{"formula": "SrSn3", "sg": "P4mm", "xc": "r2SCAN with the coupling to phonons", "r2SCAN Sommerfeld coefficient [mJ/(mol K²)]": 5.38}
{"formula": "LaDyAl4", "sg": "F-43m", "xc": "r2SCAN with the coupling to phonons", "r2SCAN Sommerfeld coefficient [mJ/(mol K²)]": 29.82}
{"formula": "CuGaAl", "sg": "P4mm, #99", "xc": "r2SCAN with the coupling to phonons", "r2SCAN Sommerfeld coefficient [mJ/(mol K²)]": 1.93}
{"formula": "Sr3Hg2", "sg": "P4/mbm, #127", "xc": "r2SCAN with the coupling to phonons", "r2SCAN Sommerfeld coefficient [mJ/(mol K²)]": 13.13}
{"formula": "ErRu3C", "sg": "Pm-3m, #221", "xc": "r2SCAN with the coupling to phonons", "r2SCAN Sommerfeld coefficient [mJ/(mol K²)]": 5.98}
{"formula": "OsRhAs2", "sg": "P21/m, #11", "xc": "r2SCAN with the coupling to phonons", "r2SCAN Sommerfeld coefficient [mJ/(mol K²)]": 4.17}
{"formula": "CaRu2Si2", "sg": "I4/mmm, #139", "xc": "r2SCAN with the coupling to phonons", "r2SCAN Sommerfeld coefficient [mJ/(mol K²)]": 3.84}
{"formula": "Y3Al2Si4", "sg": "P-6m2, #187", "xc": "r2SCAN with the coupling to phonons", "r2SCAN Sommerfeld coefficient [mJ/(mol K²)]": 15.48}